Simulation summary

r2SCAN predicts that ZnScGaZrN4 [Pc] has a magnetic moment of 0.00 μB/formula unit.